DFT results

With r2SCAN, we obtain for Ge2O3(TeO3) in P31m, trigonal a volume of the unit cell (Z = 1) of 99.99 Å³.

With MEAM (force field), we obtain for L10 FeNi a volume of the unit cell (Z = 1) of 23.02 Å³ and a volume per atom of 11.51 Å³.

Calculations on the sodium palladium selenide NaPdSe in Pbam, orthorhombic with r2SCAN yield a volume of the unit cell (12 atoms) of 255.5 Å³.

Calculations on Sc3MgZr2 intermetallic in P4/mmm, tetragonal with r2SCAN yield a volume of the unit cell (6 atoms) of 142.7 Å³ and a volume per atom of 23.78 Å³.

With r2SCAN+rVV10, we obtain for Ba6BiSe2At3 in C2/m a volume of the unit cell (24 atoms) of 1013 Å³.

With r2SCAN+rVV10, we obtain for the potassium tantalum fluoride KTaF6 in F-43m, cubic a volume of the unit cell of 566.1 Å³ and a number of formula units Z of 4.

With r2SCAN, we obtain for the cobalt ruthenium boride Co3RuB5 in P-1, triclinic a volume of the unit cell (36 atoms) of 286.9 Å³ and a volume per atom of 7.970 Å³.

With MACE-MPA-0 (machine-learned potential), we obtain for Au2PdSn2Sb in P-4m2 a volume of the unit cell (6 atoms) of 142.9 Å³.

With r2SCAN, we obtain for Ti2MoFe6 intermetallic in P63/mmc, hexagonal a volume of the unit cell (Z = 4) of 473.0 Å³.

Calculations on normal spinel MgAl2O4 with rigid-ion Morse (force field) yield a volume of the unit cell (56 atoms) of 525.9 Å³ and a volume per atom of 9.391 Å³.

With r2SCAN, we obtain for the lanthanum dysprosium aluminum oxide LaDyAl2O6 in R32, rhombohedral a volume of the unit cell (hexagonal axes) of 315.3 Å³, a number of formula units Z of 3 and a volume per atom of 10.51 Å³.

With HSE06, we obtain for the nickel manganese sulfide NiMnS2 in R-3m, rhombohedral a volume of the unit cell (hexagonal axes) of 191.5 Å³, a number of atoms in the cell of 12 and a volume per atom of 15.96 Å³.

With LDA, we obtain for the potassium beryllium antimonide KBeSb in P-6m2, hexagonal a volume of the unit cell (3 atoms) of 77.25 Å³.

With PBEsol, we obtain for the vanadium iridium cobalt germanide VIrCoGe in P4mm, tetragonal a volume of the unit cell of 51.61 Å³ and a number of atoms in the cell of 4.

Calculations on the lanthanum telluride LaTe3 in Cmcm, orthorhombic with r2SCAN+rVV10 yield a volume of the unit cell (16 atoms) of 517.3 Å³.

Calculations on Ti6MoWSi8 in Cmmm with PBEsol yield a volume of the unit cell of 454.7 Å³ and a number of formula units Z of 2.

With HSE06, we obtain for CsNO2 in Imm2, orthorhombic a volume of the unit cell (8 atoms) of 207.1 Å³ and a volume per atom of 25.88 Å³.

With mBEEF, we obtain for Cs4AuBr2Cl in P2/m, monoclinic a volume of the unit cell of 392.8 Å³, a number of formula units Z of 1 and a volume per atom of 49.09 Å³.

Calculations on ZrAgAl2 in P4/mmm with PET-OMAD-S (machine-learned potential) yield a volume of the unit cell of 69.37 Å³ and a number of atoms in the cell of 4.

Calculations on the zirconium tantalum carbide ZrTa3C4 in I4/mmm, tetragonal with r2SCAN+D3(BJ)-ATM yield a volume of the unit cell of 183.2 Å³ and a number of formula units Z of 2.

Calculations on LuGa3Al2 intermetallic in P-3m1, trigonal with r2SCAN-L yield a volume of the unit cell (6 atoms) of 107.2 Å³.

Calculations on Te in P4/mmm, tetragonal with PBE+D3 yield a volume of the unit cell (1 atom) of 32.05 Å³.

With r2SCAN+rVV10, we obtain for the nickel iron aluminum sulfide NiFeAl2S5 in Cm, monoclinic a volume of the unit cell of 2416 Å³, a number of atoms in the cell of 144 and a volume per atom of 16.78 Å³.

Calculations on La3GaN in Imma with r2SCAN yield a volume of the unit cell (20 atoms) of 519.4 Å³ and a volume per atom of 25.97 Å³.

With PET-OMat-S (machine-learned potential), we obtain for KSrMgIn in F-43m a volume of the unit cell of 578.9 Å³ and a number of formula units Z of 4.

Calculations on LiMn(TeO3)2 in P21/c, monoclinic with PBE yield a volume of the unit cell (Z = 2) of 255.8 Å³ and a volume per atom of 12.79 Å³.

Calculations on MgCu2Zn4 intermetallic in R-3m, rhombohedral with MACE-MPA-0 (machine-learned potential) yield a volume of the unit cell (hexagonal axes) of 304.6 Å³ and a number of atoms in the cell of 21.

With r2SCAN+rVV10, we obtain for NbNi4 intermetallic in Imma, orthorhombic a volume of the unit cell of 233.4 Å³ and a number of atoms in the cell of 20.

Calculations on KPt2Ga3 intermetallic in R-3m, rhombohedral with HSE06+D3 yield a volume of the unit cell (hexagonal axes) of 385.9 Å³ and a number of atoms in the cell of 18.

Calculations on ZrHgSe2 in R3m with r2SCANh yield a volume of the unit cell (hexagonal axes) of 349.0 Å³, a number of formula units Z of 3 and a volume per atom of 29.09 Å³.

With PBEsol, we obtain for NaLiN2O6 in R-3, rhombohedral a volume of the unit cell (hexagonal axes) of 324.0 Å³, a number of formula units Z of 3 and a volume per atom of 10.80 Å³.

With PET-OMat-S (machine-learned potential), we obtain for Si5C3 in P-43m, cubic a volume of the unit cell of 101.6 Å³ and a number of atoms in the cell of 8.